First-principles data

With DFT-r2SCAN, we obtain for the rubidium chromium hydride Rb₂CrH₅ (P4/mmm, No. 123) a computed minimum direct band gap of 2.72 eV. Calculations on Ba₂CuPd₃Zn₄ intermetallic (C222, No. 21) with OFR2 (remark: doubtful: it includes the strain energy of another functional's geometry) yield a ΔHf of -0.4 eV per atom. Calculations on the hafnium platinum nickel germanide Hf₂PtNiGe₂ (Cm, No. 8) with DFT-HSE06 yield a computed energy band gap of 1.0 eV. Calculations on Ag(BF4)3 (R3c) with r2SCAN shifted to the HSE06 gap yield a zero-frequency electronic refractive index of 1.78, an electronic contribution to the dielectric constant of 3.16, a refractive index n (λ = 589 nm) of 2.30, a birefringence Δn at long wavelengths of 0.036, a double refraction for 589 nm light of 0.209 and a direct optical absorption onset E_onset at 1 μm⁻¹ of 1.69 eV. With DFT-r2SCAN, we obtain for Ta₅Nb₂Ni₆ intermetallic (R3̄m, No. 166) a Ni NQCC (absolute value) of 3.09 MHz and a highest-frequency Ni NQR line of 1.63 MHz. Calculations on hole-type charge carriers in half-Heusler TmNiSb with r2SCAN + spin-orbit coupling (remark: The undoped crystal's own electrons and holes change the coefficient by 10 μV/K or more up to 10¹⁹ per cm³ at 600 K and up to 10²⁰ at 900 K, and the second set's often at heavier doping and lower temperature too. Those values hang on the gap, and on giving electrons and holes the same relaxation time. In the DFT code and without spin-orbit coupling, HSE06 gives these bands a gap of 0.41 eV) yield a Seebeck coefficient at 600 K and a carrier concentration of 1e+18 cm⁻³ of 111 uV/K, a Seebeck coefficient at 600 K and a carrier concentration of 1e+19 cm⁻³ of 297 uV/K, a Seebeck coefficient at 600 K and a carrier concentration of 1e+20 cm⁻³ of 190 uV/K and a Seebeck coefficient at 600 K and a carrier concentration of 1e+21 cm⁻³ of 61 uV/K. Calculations on the beryllium cadmium zinc sulfide Be₂CdZn₂S₅ (R3m, No. 160) with mBJ yield a computed energy band gap of 3.3 eV. With HSE06 + spin-orbit coupling, we obtain for n-type carriers in lanthanum magnesium arsenide LaMg₃As₃ (P6₃/mmc, No. 194) a Seebeck coefficient at 900 K and a carrier concentration of 1e+18 cm⁻³ of -666 uV/K, a Seebeck coefficient at 900 K and a carrier concentration of 1e+19 cm⁻³ of -476 uV/K, a Seebeck coefficient at 900 K and a carrier concentration of 1e+20 cm⁻³ of -281 uV/K and a Seebeck coefficient at 900 K and a carrier concentration of 1e+21 cm⁻³ of -104 uV/K. With DFT-r2SCAN, we obtain for the hafnium oxide Hf₂O (Pnnm, No. 58) a Vzz(Hf) of 7.68 ×10²¹ V/m², an EFG asymmetry (Hf) of 0.78, a Hf NQCC (absolute value) of 626 MHz, a highest-frequency Hf NQR line of 126 MHz, a Vzz(O) of 1.11 ×10²¹ V/m² and an EFG asymmetry (O) of 0.65. Calculations on the cesium nickel uranium sulfide CsNiUS₃ (Cmcm, No. 63) with r2SCAN+rVV10 yield a magnetic moment at the Ni site of -0.70 μB and a magnetic moment at the U site of 1.70 μB. Calculations on ZrZnGa2 (P4/mmm) with DFT-HSE06 yield a compression modulus of 109 GPa. Calculations on Y₃Mg₃PtZn₂ intermetallic (P6̄2m, No. 189) with DFT-r2SCAN yield a Vzz(Y) of -2.54 ×10²¹ V/m², a Vzz(Mg) of 0.65 ×10²¹ V/m², an EFG asymmetry (Mg) of 0.05, a Mg NQCC (absolute value) of 3.13 MHz and a highest-frequency Mg NQR line of 0.938 MHz.